When In2O3-ZnO-Ga2O3-SnO2 glass (molar ratio 23.2:40.8:17.6:18.3) is calculated with r²SCAN+rVV10 (remark: a learned potential made the glass), the density is 6.177 g/cm³, the Young's modulus is 107.775 GPa, the mean coordination of the cations is 5.012, the mean bond length is 2.044 Å and the formation energy is -1.780 eV/atom.
When monoclinic Pb15ZnS32 (space group C2) is calculated with DFT-HSE06, the density is 6.11 g/cm³ and the energy above competing phases is 88 meV/atom.
When orthorhombic Cs17Pr18AuS36 (space group Amm2) is calculated with HSEsol, the density is 4.60 g/cm³ and the energy above competing phases is 17 meV/atom.
When La2SnO (space group P4/nmm) is calculated with r²SCAN+rVV10, the density is 6.51 g/cm³, the energy above competing phases is -10 meV/atom, the cohesive energy is 5.81 eV/atom and the states at Fermi level is 0.27 per eV per atom.
We ran DFT-r2SCAN on α-MnMoO4-type CrVO4 (space group C2/m) and found that its density is 3.95 g/cm³, its energy above competing phases is 10 meV/atom and its cohesive energy is 5.74 eV/atom.
When triclinic KNa5AlAs3 (space group P-1) is calculated with DFT-r2SCAN, the density is 2.70 g/cm³, the energy above competing phases is 31 meV/atom and the cohesive energy is 2.45 eV/atom.
We ran DFT-r2SCAN on Sc2SnO5 (space group P21/c) (no spin) and found that its density is 5.08 g/cm³ and its cohesive energy is 6.24 eV/atom.
We ran DFT-r2SCAN on ScNi3Si2 (space group Pmmn) and found that its density is 5.90 g/cm³, its energy above competing phases is 19 meV/atom, its cohesive energy is 5.29 eV/atom and its states at Fermi level is 0.59 per eV per atom.
When trigonal BaPaTaO6 (space group P312) is calculated with DFT-r2SCAN, the density is 6.93 g/cm³, the energy above competing phases is 59 meV/atom and the cohesive energy is 7.19 eV/atom.
When orthorhombic Ba2YGaTe5 (space group Cmc21) is calculated with r²SCAN+rVV10, the density is 5.58 g/cm³, the energy above competing phases is 0 meV/atom and the cohesive energy is 4.26 eV/atom.
When Sc2Ni3Pt (space group R-3m) is calculated with DFT-r2SCAN, the density is 8.889 g/cm³, the mean distance to the nearest neighbour is 2.594 Å, the lattice constant a is 4.866 Å, the lattice constant c is 12.60 Å and the mean distance from the Ni site to its 12 nearest neighbours is 2.693 Å.
When Ti2CuGe4 (space group Cmcm) is calculated with DFT-r2SCAN, the density is 6.95 g/cm³, the energy above competing phases is 23 meV/atom, the cohesive energy is 4.48 eV/atom and the states at Fermi level is 0.33 per eV per atom.
When Ba2NbO4 (space group I4/mmm) is calculated with r²SCAN+rVV10, the density is 6.43 g/cm³, the energy above competing phases is 3 meV/atom, the cohesive energy is 6.32 eV/atom and the states at Fermi level is 0.29 per eV per atom.
We ran DFT-PBEsol on monoclinic MgSn2 (space group C2/c) and found that its density is 5.927 g/cm³, its mean distance to the nearest neighbour is 3.106 Å, its lattice constant a is 9.364 Å, its lattice constant b is 5.851 Å, its lattice constant c is 7.052 Å and its β of the conventional cell is 130.6 °.
When orthorhombic-I HfO2 (space group Pbca) is calculated with DFT-r2SCAN, the density is 10.55 g/cm³, the energy above competing phases is 15 meV/atom and the cohesive energy is 7.80 eV/atom. In experiments on HfO2 (phase not stated), the density is 10.01 g/cm³ and the cohesive energy is 7.98 eV per atom (atomization enthalpy at 298 K, from measured heats, thermochemical cycle).
We ran DFT-HSE06 on rhombohedral KMg4P3 (space group R-3m) and found that its density is 2.044 g/cm³, its mean distance to the nearest neighbour is 2.625 Å, its lattice constant a is 4.277 Å, its lattice constant c is 35.26 Å and its mean distance from the P site to its first shell of neighbours is 2.647 Å.